DFT results

With LDA, we obtain for RbGaF4 (space group I-4m2) a cell volume V (Z = 2) of 191.1 Å³ and a volume per atom of 15.93 Å³.
With r2SCAN, we obtain for ThLaP2 (space group R-3m, no. 166) a unit cell volume (hexagonal axes) of 317.6 Å³, a number of atoms in the cell of 12 and a volume per atom of 26.47 Å³.